Mo3VTe8 (space group P-6m2), Se substituting for Te (site 3 of 4), 1 in 24 by r²SCAN+rVV10 -> M_tot per cell 3 Bohr magnetons, largest atomic spin magnetic moment 1.226 Bohr magnetons
cadmium cyanamide (CdCN2) (space group R-3m), Pt substitutional on Cd, 1/16 substitution by vdW-DF -> M_tot per cell 2 Bohr magnetons, largest atomic spin magnetic moment 1.117 Bohr magnetons
GaRuF6 (space group R-3), neutral interstitial Cu atom, cell size N_atoms = 32 by r²SCAN+rVV10 -> M_tot per cell 3 Bohr magnetons, largest atomic spin magnetic moment 0.536 Bohr magnetons
AgMg2F5 (space group Cmcm), O substitutional on F (site 3 of 3), 1/30 substitution by r2SCAN -> M_tot per cell 1 Bohr magnetons, largest atomic spin magnetic moment 0.356 Bohr magnetons